Computed values

PBEsol run on Hf8Sb3As in Amm2, no. 38 finished: volume of the conventional unit cell (24 atoms) = 497.5 Å³, volume per atom = 20.73 Å³
PBEsol run on KSbSTe in P2_1/m, no. 11 finished: cell volume (Z = 2) = 239.3 Å³
r2SCAN run on Ca4SOF4 in C2/m, no. 12 finished: volume of the conventional unit cell (20 atoms) = 310.5 Å³, volume per atom = 15.52 Å³
r2SCAN+rVV10 run on Cs2LiLaI6 in P2_1/c, no. 14 finished: cell volume = 876.2 Å³, number of formula units Z = 2, volume per atom = 43.81 Å³